Simulation summary

PBEsol run on Hg4S2SeTe in #160 finished: lowest zone-center optical phonon frequency (negative if imaginary) = 16.32 cm-1
HSE06 run on AlCu in #191 (remark: without LO-TO splitting) finished: ω_max(Γ) = 344 cm-1
r2SCAN run on ZrAg5 in P-62m finished: density of states N(E) averaged over approximately EF ± 0.2 eV = 0.628 states/eV per atom, ħω_p (directional average) = 4.701 eV, intraband plasma energy for polarisation parallel to the basal plane = 5.034 eV, unscreened plasma frequency along c = 3.952 eV, direction-averaged ρλ = 11.76 10⁻¹⁶ Ω m², product of resistivity and electron mean free path in the ab plane = 10.67 10⁻¹⁶ Ω m²
r2SCAN run on Zr4C2SeS in #187 (remark: metallic, and in good metals electrons carry most of the heat) finished: Wiedemann–Franz estimate of κe at T = 300 K = 43 W/mK, B/G = 1.44, P-wave velocity VP = 7.02 km s⁻¹, sound velocity vT (shear mode) = 4.21 km s⁻¹, Debye-averaged speed of sound = 4.66 km s⁻¹, Debye temperature θD = 551 K, κL,min = 1.4 W/mK